First-principles data

| Compound | Space group | Functional | Result |
|---|---|---|---|
| GdAlO<sub>3</sub> perovskite | - | r2SCAN | unit cell volume 207.0 Å³; number of atoms in the cell 20 |
| K<sub>7</sub>Na | Fm-3m | r2SCAN | conventional cell volume 2279 Å³; number of formula units Z 4 |